Computed values

Within SevenNet-0 (machine-learned potential), AlIn2N3 in Cmc2_1 is found to have a volume of the conventional unit cell of 338.0 Å³ and a number of formula units Z of 4.
Within r2SCAN+rVV10, C10H9NO3 in P-1 is found to have a volume of the conventional unit cell of 416.8 Å³ and a number of atoms in the cell of 46.
Within PET-OMAD-S (machine-learned potential), B2NP in R3m is found to have a volume of the conventional unit cell (hexagonal axes) of 104.1 Å³, a number of formula units Z of 3 and a volume per atom of 8.675 Å³.
Mg3NNi in Pm-3m was studied in DFT-r2SCAN, where its volume of the conventional unit cell (Z = 1) equals 71.75 Å³.
Se2Sn3Te in P-3m1 was studied in DFT-PBEsol, where its volume of the conventional unit cell (Z = 1) equals 167.0 Å³.
C44H34N2Se6 in P-1 was studied in DFT (LDA), where its volume of the conventional unit cell (Z = 1) equals 821.5 Å³.
face-centered cubic tantalum metal was studied in PET-OMAD-S (machine-learned potential), where its volume of the conventional unit cell (4 atoms) equals 72.66 Å³.
SiO2 in Ibam was studied in PET-OMAD-S (machine-learned potential), where its volume of the conventional unit cell equals 479.8 Å³ and its number of formula units Z equals 12.
Ta3Zr2 in R-3m was studied in SevenNet-0 (machine-learned potential), where its volume of the conventional unit cell (hexagonal axes) equals 297.8 Å³ and its number of atoms in the cell equals 15.
Within DFT-r2SCAN, Cu2PdZn2 in R-3m is found to have a volume of the conventional unit cell (hexagonal axes, Z = 3) of 195.0 Å³ and a volume per atom of 13.00 Å³.
Within DFT-PBEsol, ordered Ti0.5Zr0.5Mo2 in F-43m is found to have a volume of the conventional unit cell of 411.0 Å³ and a number of atoms in the cell of 24.
Within DFT (LDA), Al3BP4 in P-43m is found to have a volume of the conventional unit cell (8 atoms) of 141.0 Å³.
TaB2 (tantalum diboride) in R-3m was studied in DFT-PBE, where its volume of the conventional unit cell (hexagonal axes, Z = 6) equals 176.9 Å³.
Be2CdZnSe4 in I-42m was studied in vdW-DF2, where its volume of the conventional unit cell equals 370.1 Å³ and its number of formula units Z equals 2.
Ag6F12P in R-3 was studied in DFT-r2SCAN, where its volume of the conventional unit cell (hexagonal axes) equals 873.8 Å³, its number of atoms in the cell equals 57 and its volume per atom equals 15.33 Å³.
Cu2MgHfS4 in P-3m1 was studied in MACE-MPA-0 (machine-learned potential), where its volume of the conventional unit cell (8 atoms) equals 167.7 Å³.
Within MACE-MPA-0 (machine-learned potential), Cu3InS6 in Cmmm (remark: doubtful: it relaxed to a cell whose proportions differ from the given one's by over 8%) is found to have a volume of the conventional unit cell (Z = 2) of 373.6 Å³ and a volume per atom of 18.68 Å³.
CaNa3O6Tl2 in C2/m was studied in DFT-r2SCAN, where its volume of the conventional unit cell equals 323.3 Å³ and its number of formula units Z equals 2.
Within PET-OMat-S (machine-learned potential), Re2Pt2SnSb in R3m is found to have a volume of the conventional unit cell (hexagonal axes, Z = 3) of 361.5 Å³.
BaNa2S2 in P-3m1 was studied in DFT-HSE06, where its volume of the conventional unit cell equals 135.1 Å³, its number of atoms in the cell equals 5 and its volume per atom equals 27.01 Å³.
AsBa4BiO in I4mm was studied in PET-OMAD-S (machine-learned potential), where its volume of the conventional unit cell equals 486.0 Å³, its number of atoms in the cell equals 14 and its volume per atom equals 34.71 Å³.
GaAl4NAs4 in Imm2 was studied in DFT-r2SCAN, where its volume of the conventional unit cell equals 400.1 Å³ and its number of formula units Z equals 2.
PrZn3WN5 in P21 was studied in DFT-r2SCAN, where its volume of the conventional unit cell (20 atoms) equals 288.0 Å³.
AuTi2V2 in I4/mmm was studied in LAK, where its volume of the conventional unit cell equals 159.8 Å³ and its number of atoms in the cell equals 10.
Within r2SCAN+rVV10, tetradymite-type Sb2SeTe2 is found to have a volume of the conventional unit cell (hexagonal axes) of 465.8 Å³ and a number of atoms in the cell of 15.
Cu3Au-type InLa3 was studied in DFT-PBE, where its volume of the conventional unit cell (Z = 1) equals 130.9 Å³.
Within DFT-PBEsol, dhcp aluminum is found to have a volume of the conventional unit cell (4 atoms) of 65.00 Å³.
BiAs (bismuth arsenide) in R3m was studied in DFT-PBEsol, where its volume of the conventional unit cell (hexagonal axes) equals 162.6 Å³ and its number of formula units Z equals 3.
Cr2CuMgPt8 in P4/mmm was studied in DFT-r2SCAN, where its volume of the conventional unit cell (Z = 1) equals 176.0 Å³.
Within r2SCAN+D3(BJ)-ATM, As2Ga3P in I-4m2 is found to have a volume of the conventional unit cell of 259.7 Å³ and a number of atoms in the cell of 12.
Within DFT-HSE06, CaNa4P14 in R-3 is found to have a volume of the conventional unit cell (hexagonal axes) of 1533 Å³ and a number of formula units Z of 3.
Within r2SCAN+U, Ca3MoO5 in Cmcm is found to have a volume of the conventional unit cell (Z = 8) of 979.9 Å³.